Compound; Symmetry; Functional; Result
Zr6CoAs2; P-62m; r2SCAN meta-GGA; "molar heat capacity at constant volume at 50 K 56.7 J/(mol K); molar heat capacity at constant volume at 100 K 145.8 J/(mol K); molar heat capacity at constant volume at 200 K 199.8 J/(mol K); molar heat capacity at constant volume at 298 K 212.4 J/(mol K); molar heat capacity at constant volume at 600 K 221.4 J/(mol K); molar heat capacity at constant volume at 1000 K 223.2 J/(mol K)"
ZrTiSi₂Se₂; P4mm; PBEsol+DMFT; electronic specific heat coefficient Cel/T 0.978 mJ/(mol K²)